Calculated properties

Task: estimate the LAK result for RbZnP in P63/mmc.
Answer: conventional cell volume 160.3 Å³ and number of formula units Z 2